First-principles data

At the r2SCAN level, Ag2CdTeI2 in Imm2 shows a r2SCAN electronic dielectric constant of 5.61.

According to r2SCAN, Li4MoO5 in P-1 has a r2SCAN electronic dielectric constant of 3.98.

According to r2SCAN, Pb2La2O7 in Fd-3m has a r2SCAN electronic dielectric constant of 5.15.

At the r2SCAN level, lithium chlorite (LiClO2) in P4_2/ncm shows a r2SCAN electronic dielectric constant of 2.58.

According to r2SCAN, potassium tetrafluoropalladate(II) (K2PdF4) in C2/m has a r2SCAN electronic dielectric constant of 2.33.

According to r2SCAN, rhombohedral pyrochlore La3Zn2Sb3O14 has a r2SCAN electronic dielectric constant of 4.14.

At the r2SCAN level, lanthanum niobate (LaNbO4) in P2_1 shows a r2SCAN electronic dielectric constant of 4.97.

According to r2SCAN, Ag2PdCl5 in P-1 has a r2SCAN electronic dielectric constant of 13.38.